Computed values

crystal  symmetry  case  theory  remark  result
AgLi2IrH6  P-3m1  +0.5% biaxial strain in the (0001) plane  HSE  doubtful: the cell may not be fully relaxed  shortest Li–neighbor distance in the first coordination shell 2.027 angstrom; maximum distance from Li to its first-shell neighbors 2.027 angstrom
YMgB4  Pbam  -  r²SCAN  -  ρλ product along the least favorable axis 46.7 ×10⁻¹⁶ Ω m²
YPtCu  Cmcm  -  r²SCAN  -  free-carrier plasma frequency 3.89 eV; Fermi velocity v_F (rms) 4.84 ×10⁵ m/s; ρ_0λ product 17.4 ×10⁻¹⁶ Ω m²; lowest plasma frequency ω_p 3.09 eV; max. plasma freq. 4.39 eV; electrical resistivity times electron mean free path (ρ·λ) for transport along the best axis 14.8 ×10⁻¹⁶ Ω m²
Mo2Se3S  P-6m2  -  r²SCAN+rVV10  -  d_NN(Mo–S) 2.43 angstrom; d_NN(Mo–Se) 2.52 angstrom
AlAsSe3  C2/m  -  r²SCAN+rVV10 shifted to the HSE06 gap  -  theoretical optical absorption onset relative to E_g 0.55 eV; photon energy at which the direct absorption coefficient reaches 10 μm⁻¹ 2.88 eV; coefficient of direct absorption for 589 nm light 1.0 per μm; ideal solar conversion efficiency of a 0.5 micron thick PV cell without phonon-assisted absorption 19.0 %
Li3Lu2ScTe6  P-31m  -  HSE  doubtful: it includes the strain energy of another functional's geometry  mixing energy relative to LiLuTe2 and LiScTe2 in the P-3m1 structure 3.974 meV atom⁻¹
sarcopside-type nickel phosphate  -  -  r²SCAN+U  -  vibrational contribution to the free energy at 50 K 88 meV atom⁻¹; vibrational contribution to the free energy at 100 K 87 meV atom⁻¹; vibrational contribution to the free energy at 200 K 80 meV atom⁻¹; vibrational contribution to the free energy at 298 K 68 meV atom⁻¹; vibrational contribution to the free energy at 600 K -4 meV atom⁻¹; vibrational contribution to the free energy at 1000 K -150 meV atom⁻¹
Ir5In7  I4mm  -  r²SCAN  -  per-atom electron population of the occupied Ir(5d) states 8.1; occupied Ir 5d band center relative to the Fermi level -2.43 eV; per-atom electron population of the occupied In(5s) states 1.1; occupied In 5s band center relative to the Fermi level -5.77 eV; per-atom electron population of the occupied In(5p) states 1.9; occupied In 5p band center relative to the Fermi level -3.46 eV
Bi2CuInSe5  Cmc21  -  r²SCAN shifted to the HSE06 gap + spin-orbit coupling  -  n_a(589 nm) 4.63; real part of the refractive index for E ∥ b at 589 nm 4.64; real part of the refractive index for E ∥ c at 589 nm 3.90
Ag2CoF5  Pbam  -  r²SCAN+U+rVV10  -  average Bader volume per Ag atom 15.2 Å^3; average Bader volume per Co atom 8.7 Å^3; average Bader volume per F atom 11.5 Å^3
YScSb  I4/mmm  -  r²SCAN+rVV10  -  average Bader volume per Y atom 18.8 Å^3; average Bader volume per Sc atom 17.1 Å^3; average Bader volume per Sb atom 41.1 Å^3
C2ZnN2  I-42d  at the lattice parameters of C2HgN2  HSE06+D3  -  mean distance to the closest neighbouring atom 1.321 angstrom; average Zn-site bond length (2 nearest neighbors) 1.980 angstrom
LiBa4Sb3O12  Im-3m  -  r²SCAN  -  EFG asymmetry parameter η at the Sb site 0.00; Sb quadrupolar coupling constant C_Q (absolute value) 399 MHz; highest nuclear quadrupole resonance frequency of antimony 120 MHz
rhodium(III) oxide  Ia-3  -  DD-RSH-CAM with spin-orbit coupling  -  theoretical bandgap difference (lowest direct − fundamental, DD-RSH-CAM) 0.11 eV
2H-niobium diselenide  -  ε_[1-100] = +4.5%, uniaxial  r²SCAN+D3(BJ)  -  density of states within about 0.2 eV of the Fermi energy 0.944 states/eV per atom; E_strain 17.74 meV atom⁻¹; stress along the uniaxial loading direction (positive for tension) 5.680 GPa